Crystal & Symmetry & Theory & Result \\
\hline
GeSb$_{2}$Se$_{2}$Te$_{2}$ & R3m, No. 160 & rVV10 & unit cell volume (hexagonal axes) 627.6 Å³; number of formula units Z 3 \\
Y2Sc4InGaN8 & Fmm2 & DFT (PBEsol) & unit cell volume 769.2 Å³; number of formula units Z 4 \\